Computed values

| compound | space group | method | unit-cell volume [Å³] | number of atoms in the cell |
|---|---|---|---|---|
| Sn₂ZnNi₉ | P4/mmm | PET-OMat-S (machine-learned potential) | 148.8 | 12 |